Computed values

## ZrAs2Te in #6
hybrid DFT (HSE06) results
calculated direct gap E_g^dir: 0.66 eV
bandgap calculated with spin–orbit coupling (SOC): 0.16 eV
calculated minimum vertical band gap in the presence of SOC: 0.62 eV

## Sc5SiSe4S in C2/m, -1% biaxial strain in the (001) plane
DFT (PBEsol) results
mean density of states in a window of roughly ±0.4 eV centred on E_F: 0.229 states/eV per atom
E(ε) − E(0): 2.383 meV/atom
mean in-plane stress σ_∥ (positive = tensile): -1.798 GPa

## Cs2SrGeBr6 in Fm-3m
r2SCAN+rVV10 shifted to the HSE06 gap results
direct absorption onset at α = 10 μm⁻¹: 4.30 eV
direct optical absorption coefficient α at λ = 589 nm: 0.00 per μm
ideal solar cell efficiency η (thickness L = 0.5 μm, direct absorption): 0.0 %

## KLi4Pd3F12 in #204
DFT (r2SCAN) results
net magnetic moment μ: 0.05 Bohr magnetons per atom